According to DFT-PBEsol, trigonal GaAl₂N₃ in P3m1, no. 156 (biaxially strained by -1% in the (0001) plane) has a S-wave velocity of the polycrystalline material of 5.138 km/s and a Debye temperature ΘD from the average sound velocity of 774.6 K. According to DFT (LDA), tetragonal GaAl₂P₂As in I-4m2, no. 119 has a S-wave velocity of the polycrystalline material of 3.689 km/s and a Debye temperature ΘD from the average sound velocity of 445.7 K. According to vdW-DF-C09, InBPSb in R3m has a S-wave velocity of the polycrystalline material of 2.910 km/s and a Debye temperature ΘD from the average sound velocity of 342.7 K. At the DFT-PBEsol level, monoclinic Zn₃CdSe₄ in Cm, no. 8 shows a S-wave velocity of the polycrystalline material of 2.065 km/s and a Debye temperature ΘD from the average sound velocity of 239.7 K.